| compound | space group | method | result |
|---|---|---|---|
| Pd6SbTe2 | I4mm, #107 | r2SCAN meta-GGA | interband ε2 (0.5 eV) 58; interband ε2 (0.75 eV) 57; interband ε2 (1 eV) 37; interband ε2 (1.25 eV) 30; interband ε2 (1.5 eV) 23; interband ε2 (2 eV) 16 |
| TiRhAl5 | P4/mmm, #123 | PET-OMat-S (machine-learned potential) | volume 16.3 Å³ per atom |